Computed values

orthorhombic Ga2AlN3 (Cmc21, no. 36), bands: hse06, direction: fastest, kelvin: 300, field: 300, length: 50 by ensemble Monte Carlo (on r²SCAN's valleys corrected by HSE06) → peak electron drift velocity 2.93 10⁷ cm/s, applied field needed to bring electrons to 90% of their highest drift velocity 190 kV/cm, electron peak-velocity field 270 kV/cm, drop in electron drift velocity from its peak to its value at twice the peak field 34 %, drift velocity of electrons in an electric field of 300 kV/cm 2.87 10⁷ cm/s, average carrier energy for electrons under a 300 kV/cm applied field 0.693 eV
LuAuO2 (R-3m) by ensemble Monte Carlo (on r²SCAN's valleys corrected by HSE06) → peak electron drift velocity 0.37 10⁷ cm/s, applied field needed to bring electrons to 90% of their highest drift velocity 1500 kV/cm, longitudinal electron mobility (∥ E, Monte Carlo) 5 cm² V⁻¹ s⁻¹, average carrier energy for electrons under a 300 kV/cm applied field 0.049 eV, mean electron velocity over the first 50 nm of travel (E = 300 kV/cm) 0.12 10⁷ cm/s
rhombohedral YAlSe3 (R3m, no. 160), bands: hse06, direction: fastest, kelvin: 300, field: 100, length: 50 by ensemble Monte Carlo (on r²SCAN's valleys corrected by HSE06) → peak electron drift velocity 1.39 10⁷ cm/s, applied field needed to bring electrons to 90% of their highest drift velocity 50 kV/cm, drop in electron drift velocity from its peak to its value at twice the peak field 9 %, drift velocity of electrons in an electric field of 100 kV/cm 1.35 10⁷ cm/s, average carrier energy for electrons under a 100 kV/cm applied field 0.280 eV, mean electron velocity over the first 50 nm of travel (E = 100 kV/cm) 1.76 10⁷ cm/s
tetragonal AgInS2 (P-4m2, no. 115), bands: hse06, direction: fastest, kelvin: 300, field: 100, length: 50 by ensemble Monte Carlo (on r²SCAN's valleys corrected by HSE06) → peak electron drift velocity 1.99 10⁷ cm/s, applied field needed to bring electrons to 90% of their highest drift velocity 28 kV/cm, electron peak-velocity field 37 kV/cm, drop in electron drift velocity from its peak to its value at twice the peak field 29 %, drift velocity of electrons in an electric field of 100 kV/cm 1.19 10⁷ cm/s, average carrier energy for electrons under a 100 kV/cm applied field 0.922 eV